| crystal | space group | system | theory | remark | result |
|---|---|---|---|---|---|
| orthorhombic Al₃GaN₄ | No. 31 | V_{Ga} | r2SCAN with HSE06 band edges | - | E(3-/2-) - E_VBM 3.20 eV; E_CBM - E(3-/2-) 1.77 eV |
| Mn3Al9Si | P63/mmc | - | r²SCAN | without LO-TO splitting | maximum zone-center phonon frequency (no LO-TO splitting) 416 cm⁻¹ |
| hexagonal ZnAuBa | No. 194 | - | r²SCAN | - | bulk resistivity times mean free path along the axis where the product is largest 15.6 ×10⁻¹⁶ Ω m² |
| KPuN2 | R-3m | - | r²SCAN | - | reflection dip wavelength λ_dip 630 nm; R at the reflectance dip 15 % |